First-principles data

LiGe2N3 (space group Cmc21, #36) | AFQMC on cohesion (against r2SCAN) | AFQMC correction to E_coh: 0.11 eV per atom
antifluorite K2S | AFQMC on cohesion (against r2SCAN+rVV10) | AFQMC correction to E_coh: -0.08 eV per atom
CaZrN2 (space group I41/amd, #141) | AFQMC on cohesion (against r2SCAN) | AFQMC correction to E_coh: 0.01 eV per atom
YSc3O6 (space group R3, #146) | AFQMC on cohesion (against r2SCAN) | AFQMC correction to E_coh: -0.02 eV per atom